Crystal  Symmetry  Case  Functional  Remark  Result
BiScCl6  C2, monoclinic  -  r²SCAN+rVV10  -  hole effective mass mh* at 4° from the (100) normal 2.0 m_e; m* of holes at 4° from the c-axis 3.8 m_e; hole effective mass along the b axis 4.0 m_e
MnInZrS3  Cmcm, orthorhombic  -  r2SCAN  -  bulk modulus K 34 GPa
LiVO(PO4)  P-1  -  r²SCAN+U  -  mean net atomic charge of Li from Bader analysis 0.92 e; mean net atomic charge of V from Bader analysis 2.25 e; mean net atomic charge of P from Bader analysis 3.89 e; mean net atomic charge of O from Bader analysis -1.41 e
HfTiRh  P4/nmm, tetragonal  -  r2SCAN  -  C_abs/V of a small sphere in water (400–700 nm) 14 μm²/μm³; C_abs/V of a small sphere in water (700–1350 nm) 4.4 μm²/μm³
a-S-Se-As (10 at.% Se and 5 at.% As, balance S)  -  -  r²SCAN+rVV10  a learned potential made the glass; its conductivities tend to be high  minimum thermal conductivity at 300 K (Cahill-Pohl model) 0.29 W/(m·K); κ_min (Cahill-Pohl, high-T limit) 0.30 W/(m·K); longitudinal wave velocity 2.41 km s⁻¹; transverse sound velocity 1.26 km s⁻¹
La2CuGa3  Fmmm  -  r2SCAN  -  principal component of the electric field gradient at the copper site 8.92 ×10²¹ V/m²; (Vxx − Vyy)/Vzz at the Cu site 0.01; absolute value of eQV_zz/h at the copper nucleus 47.5 MHz; highest nuclear quadrupole resonance frequency of copper 23.7 MHz
Zn3InBi3  P3, trigonal  -  r²SCAN+rVV10  -  volume 26.7 Å3/atom
KAg3Mg4F12  Im-3, cubic  -  r2SCAN  -  shear modulus 42.0 GPa; Young's modulus E 109 GPa; lateral contraction ratio ν 0.30; crystal density 4.73 g/cm^3; bulk modulus (K) 90.7 GPa; elastic anisotropy index Aᵁ 0.00
PbZnTe2  R3m, rhombohedral  +2% biaxial strain in the (0001) plane, other dimensions held  rVV10  -  conduction-band effective mass 0.34 m_e
Li2CaLaF8  I-4, tetragonal  -  HSE06  -  calculated VBM–CBM gap 0.00 eV
MgZnO2  Pmc21, orthorhombic  -  r2SCAN  signs depend on the cell's orientation  lattice contribution to the linear electro-optic coefficient r33 -1.35 pm/V; lattice contribution to the linear electro-optic coefficient r23 0.77 pm/V; lattice contribution to the linear electro-optic coefficient r13 0.56 pm/V; lattice contribution to the linear electro-optic coefficient r42 0.51 pm/V; lattice contribution to the linear electro-optic coefficient r51 0.44 pm/V
Ag2HgSiSeS3  Cm  holes  HSE06 + SOC  -  300 K Seebeck coefficient when doped to 1e+18 carriers per cubic centimeter 576 μV/K; 300 K Seebeck coefficient when doped to 1e+19 carriers per cubic centimeter 378 μV/K; 300 K Seebeck coefficient when doped to 1e+20 carriers per cubic centimeter 188 μV/K; 300 K Seebeck coefficient when doped to 1e+21 carriers per cubic centimeter 49 μV/K